Computed values

Sn3WSe5 in Pc
functional: HSE06+D3
net magnetic moment: 0.0 μB/atom

Al0.4375Ga0.5625As/In0.625Ga0.375P, (001) orientation, at the in-plane lattice constant of GaAs
functional: HSE06+SOC
electron barrier from the first layer into the second: -0.346 eV
hole barrier from the first layer into the second: 0.175 eV
calculated first layer's gap: 1.916 eV
calculated second layer's gap: 1.745 eV

Bi7Ta3O18 in #12
functional: DD-r²SCANH with spin-orbit coupling
excess of the least direct gap over the band gap by DD-r2SCANH: 0.05 eV

Na3Mn2SbO6 in C2/m
functional: r²SCAN
largest atomic moment: 4.21 μB
magnetisation: 0.00 T
lead of parallel spins over the best other order: -30 meV per magnetic atom